We ran r2SCAN meta-GGA on Mg2SiS4 (space group I-42m) and found that its unit cell volume is 328.6 Å³ and its number of atoms in the cell is 14.

We ran DFT (PBEsol) on In4AlGaAs6 (space group Cm) and found that its unit cell volume (Z = 2) is 629.3 Å³ and its volume per atom is 26.22 Å³.

We ran r2SCAN meta-GGA on BYF (space group C2/m) and found that its unit cell volume (22 atoms) is 308.0 Å³.

When TaMoN (space group P4/nmm) is calculated with LAK, the unit cell volume (6 atoms) is 76.49 Å³ and the volume per atom is 12.75 Å³.

We ran DFT (PBEsol) on K2Hg2BiSb (space group P-6m2) and found that its unit cell volume is 210.9 Å³ and its number of formula units Z is 1.

We ran DFT (PBEsol) on Ta3NbP4 (space group Cm) and found that its unit cell volume (16 atoms) is 239.0 Å³.

When dicesium selenide (space group Fdd2) is calculated with PET-OMAD-S (machine-learned potential), the unit cell volume is 1092 Å³ and the number of atoms in the cell is 24.

We ran r2SCAN+rVV10 on Fe2WBr12 (space group P-31m) and found that its unit cell volume is 421.6 Å³ and its number of formula units Z is 1.